DFT results

## BeMnF4 (space group Cmcm)
PBE results
net magnetic moment: 0.00 μB per formula unit

## Sc₃Sn (space group No. 221)
PBE results
total spin moment per formula unit: 2.0 μB

## Zn2SnSiN4 (space group P21)
r²SCAN+rVV10 results
magnetic moment: 0.00 μB/formula unit

## InMoS2 (space group R3m)
r²SCAN results
magnetic moment: 0.00 μB/formula unit

## CePt₃Al₂ (space group No. 191)
r²SCAN results
remark: the magnetic order is undecided
net moment per formula unit: 0.99 μB

## Hf₂FeP (space group No. 11)
r²SCAN results
net moment: 0.00 μB/formula unit

## Y₈C₃N (space group No. 166)
r²SCAN+rVV10 results
total spin moment: 1.38 μB per formula unit

## BaUOsO₇ (space group No. 63)
r²SCAN+rVV10 results
net magnetic moment: 0.00 μB per formula unit

## KBr₃ (space group No. 15)
r²SCAN+rVV10 results
magnetic moment per formula unit: 0.00 μB

## CsAgCuF₅ (space group No. 15)
r²SCAN+U+rVV10 results
magnetic moment: 0.00 μB per formula unit

## MnCoAl₅ (space group No. 123)
r²SCAN results
remark: the magnetic order is undecided
net moment per formula unit: 3.49 μB

## BaI4 (space group P-1)
r²SCAN+rVV10 results
net magnetisation per formula unit: 0.00 μ_B

## Heusler FeCo₂Sn
PBEsol results
magnetic moment: 5.52 μB per formula unit

## TiCrI₆ (space group No. 146)
r²SCAN+rVV10 results
remark: another spin order may be lower
net moment: 4.0 μB/formula unit

## VAg₅Zn₄ (space group No. 123)
r²SCAN+rVV10 results
remark: another spin order may be lower
magnetic moment: 2.07 μB per formula unit

## Pt8CoAuZn6 (space group Cmmm)
PBEsol results
remark: doubtful: it relaxed to a cell whose proportions differ from the given one's by over 8%; another spin order may be lower
net moment per formula unit: 2.09 μB

## LiNiGaAl (space group No. 216)
r²SCAN results
total magnetic moment per formula unit: 0.00 μB

## Cu₂Se₃ (space group No. 43)
r²SCAN+rVV10 results
net magnetic moment: 0.00 μB per formula unit

## Sr2NiGe3 (space group P6/mmm)
r²SCAN results
total magnetic moment per formula unit: 0.00 μB

## LiLaGeO4 (space group I-4)
PBE results
net magnetisation per formula unit: 0.00 μ_B

## CdRhO₃ (space group No. 148)
r²SCAN results
total spin moment: 0.96 μB/formula unit

## CaGa2Br5Cl (space group P212121)
r²SCAN results
total magnetic moment: 0.00 μB/formula unit

## Na2TcPb (space group P-6m2)
r²SCAN results
magnetic moment: 0.00 μB/formula unit

## CsNaSiAs₂ (space group No. 67)
r²SCAN+rVV10 results
total magnetic moment: 0.00 μB/formula unit

## CrSbF₈ (space group No. 12)
r²SCAN+U results
remark: the magnetic order is undecided
total magnetic moment: 3.0 μB per formula unit

## TiMnIrPt (space group Pmmm)
PBEsol results
remark: another spin order may be lower
net magnetisation per formula unit: 2.44 μ_B

## SnTaS₂ (space group No. 194)
HSEsol results
net moment per formula unit: 0.00 μB

## NaPCrO₄ (space group No. 148)
r²SCAN results
remark: another spin order may be lower
magnetic moment per formula unit: 4.00 μB

## NbNiRhIr (space group No. 47)
r²SCAN results
total magnetic moment per formula unit: 0.7 μB

## U3O8 (space group P-31m)
PBEsol results
remark: another spin order may be lower
magnetic moment: 2.00 μB per formula unit

## AgSi₂As₃ (space group No. 44)
r²SCAN results
net moment per formula unit: 0.00 μB

## Co3Ni (space group P63/mmc)
PBEsol+SOC results
magnetic moment per formula unit: 5.43 μB